Rh5RuAl6 [Cmmm] by MS0 → volume 13.1 Å3/atom
PtSnSe [P213], helium interstitial by r²SCAN (remark: in a cell of 12 atoms) → binding energy of an extra helium atom to the host lattice -1.69 eV, excess volume of the cell with one added He atom over the pristine cell 6.8 Å^3
KLi4AlO4 [P21/c] by r²SCAN shifted to the HSE06 gap → n(589 nm) at 29° from c 1.61, refractive index at 589 nm in a direction 48° from the a axis 1.61, refractive index nb at 589 nm 1.62
ZnAl2Te4 [I-4], fluorine-on-tellurium substitution, in the growth that favours it most by r²SCAN+rVV10 with HSE06 band edges → ΔHf (EF = E_VBM + Eg/2) 2.02 eV
SrLa2Bi9 [P4/mmm] by r²SCAN+rVV10 (remark: metallic, and in good metals electrons carry most of the heat) → Pugh ratio (K/G) 3.44, P-wave velocity VP 2.75 km s⁻¹, shear sound velocity 1.26 km s⁻¹, vm 1.42 km s⁻¹, Debye characteristic temperature 134 K, minimum phonon thermal conductivity 0.30 W/(m·K)
Cs2OsCl5F [I4mm] by r²SCAN+rVV10 shifted to the HSE06 gap → static refractive index n(0) 1.80, optical permittivity ε_opt 3.24, refractive index at 589 nm 1.85, birefringence in the long-wavelength limit 0.027, Δn at 589 nm 0.021, energy at which direct absorption first reaches 1 per micrometre 3.00 eV
Rb2HoTmSe4 [P2/m] by r²SCAN+rVV10 → dNN(Tm–Se) 2.84 Å, dNN(Ho–Se) 2.86 Å, dNN(Rb–Se) 3.39 Å
Ag5Hg4P8Cl5 [C2/m] by r²SCAN → Pugh ratio (K/G) 2.77, P-wave velocity VP 3.80 km s⁻¹, shear sound velocity 1.88 km s⁻¹, vm 2.11 km s⁻¹, Debye characteristic temperature 223 K, minimum phonon thermal conductivity 0.53 W/(m·K)
Sc4Pt2PdCu [R-3m] by r²SCAN → lattice parameter a 4.627 Å, c 22.68 Å
antifluorite K2PtCl6, small electron polaron by r²SCAN+rVV10 → trapping energy 0.26 eV, trap level below the conduction band edge 1.20 eV, lattice distortion energy 0.94 eV
Pt5Zn [Cmmm] by r²SCAN → ωp 4.89 eV, Fermi-surface rms average of vF 4.20 ×10⁵ m/s, ρλ 9.89 ×10⁻¹⁶ Ω m², smallest intraband plasma frequency 4.03 eV, largest principal plasma frequency 5.47 eV, ρλ product along the best axis 7.79 ×10⁻¹⁶ Ω m²
Y4Ir2Ga [R-3m] by r²SCAN (remark: metallic, and in good metals electrons carry most of the heat) → Pugh ratio (K/G) 3.09, P-wave velocity VP 4.05 km s⁻¹, shear sound velocity 1.92 km s⁻¹, vm 2.17 km s⁻¹, Debye characteristic temperature 226 K, minimum phonon thermal conductivity 0.54 W/(m·K)